Simulation summary

CaZn11Si [C2/m]; r²SCAN; energy above hull: 102 meV/atom; cohesive energy: 1.86 eV/atom; states at Fermi level: 0.21 per eV per atom; unenhanced Sommerfeld coefficient: 6.5 mJ/(mol K²); density: 6.53 g/cm³
Rb2Sr2(CO3)3 [I213]; r²SCAN; vibrational entropy (50 K): 48 J/(mol K); vibrational entropy (100 K): 141 J/(mol K); vibrational entropy (200 K): 285 J/(mol K); vibrational entropy (298 K): 386 J/(mol K); vibrational entropy (600 K): 600 J/(mol K); vibrational entropy (1000 K): 781 J/(mol K)
Ag3In2GaO6 [C2/m]; PET-OMAD-S (machine-learned potential); mean linear thermal expansion coefficient at 300 K: 7.876 10⁻⁶/K; mean Grüneisen parameter at 300 K: 1.174; heat capacity at constant pressure at 300 K: 247.9 J/(mol K); entropy at 298.15 K: 306.1 J/(mol K)
La3Mg2Sb6 [C2/m]; r2SCAN+rVV10; energy above hull: 0.0 meV/atom; cohesive energy: 4.02 eV/atom; states at Fermi level: 0.13 per eV per atom; unenhanced Sommerfeld coefficient: 3.3 mJ/(mol K²); density: 6.07 g/cm³; formation energy with spin-orbit coupling: -1.014 eV/atom
Mg2Co3As [R-3m]; PBEsol+DMFT; electronic heat capacity coefficient γ: 35.256 mJ/(mol K²)
FePt4Cu3 [P4/mmm]; r²SCAN; energy above hull: 0.0 meV/atom; cohesive energy: 5.14 eV/atom; states at Fermi level: 0.31 per eV per atom; unenhanced Sommerfeld coefficient: 5.76 mJ/(mol K²); density: 15.7 g/cm³; formation energy with spin-orbit coupling: -0.239 eV/atom
SnNbS2 [P63/mmc]; r2SCAN, harmonic; ratio of the lowest phonon gap's upper edge to its lower (1 if there is no gap) by r2SCAN: 1.34; zero-point energy by r2SCAN: 40.3 meV per atom; vibrational entropy at 298 K by r2SCAN: 125.6 J/(mol K)
NaMnHfS4 [Cm]; r²SCAN; energy above hull: 35 meV/atom; cohesive energy: 4.63 eV/atom; states at Fermi level: 0.18 per eV per atom; unenhanced Sommerfeld coefficient: 2.94 mJ/(mol K²); density: 4.12 g/cm³; formation energy with spin-orbit coupling: -1.415 eV/atom
MgMnInO4 [P4122]; r2SCAN+U; isochoric heat capacity (50 K): 14.0 J/(mol K); isochoric heat capacity (100 K): 46.2 J/(mol K); isochoric heat capacity (200 K): 104.3 J/(mol K); isochoric heat capacity (298 K): 134.4 J/(mol K); isochoric heat capacity (600 K): 162.4 J/(mol K); isochoric heat capacity (1000 K): 170.1 J/(mol K)
Ta4W3Pt [Pmmm]; r²SCAN; energy above hull: 50 meV/atom; cohesive energy: 7.91 eV/atom; states at Fermi level: 0.56 per eV per atom; unenhanced Sommerfeld coefficient: 10.64 mJ/(mol K²); density: 18.22 g/cm³; formation energy with spin-orbit coupling: -0.233 eV/atom
Nb2CrCo [P4/mmm]; PBEsol+DMFT; electronic heat capacity coefficient γ: 13.148 mJ/(mol K²)
La2NiCu [Amm2]; r²SCAN; energy above hull: 18 meV/atom; cohesive energy: 4.30 eV/atom; states at Fermi level: 0.99 per eV per atom; unenhanced Sommerfeld coefficient: 9.32 mJ/(mol K²); density: 6.90 g/cm³
CrWF6 [R-3]; r2SCAN+U; isochoric heat capacity (50 K): 28.8 J/(mol K); isochoric heat capacity (100 K): 76.0 J/(mol K); isochoric heat capacity (200 K): 134.4 J/(mol K); isochoric heat capacity (298 K): 162.4 J/(mol K); isochoric heat capacity (600 K): 188.8 J/(mol K); isochoric heat capacity (1000 K): 195.2 J/(mol K)
beta-HgS [F-43m]; r2SCAN+rVV10; isochoric heat capacity (50 K): 22.4 J/(mol K); isochoric heat capacity (100 K): 33.4 J/(mol K); isochoric heat capacity (200 K): 43.8 J/(mol K); isochoric heat capacity (298 K): 47.0 J/(mol K); isochoric heat capacity (600 K): 49.2 J/(mol K); isochoric heat capacity (1000 K): 49.6 J/(mol K); vs measured: heat capacity 49.9 J/(mol K) (black, 298 K)
YSc2Au [Cmcm]; r²SCAN; energy above hull: 84 meV/atom; cohesive energy: 4.37 eV/atom; states at Fermi level: 0.85 per eV per atom; unenhanced Sommerfeld coefficient: 8.04 mJ/(mol K²); density: 6.33 g/cm³; formation energy with spin-orbit coupling: -0.499 eV/atom
ZnGa3 [Cmmm]; r²SCAN; energy above hull: 129 meV/atom; cohesive energy: 2.37 eV/atom; states at Fermi level: 0.31 per eV per atom; unenhanced Sommerfeld coefficient: 2.92 mJ/(mol K²); density: 6.76 g/cm³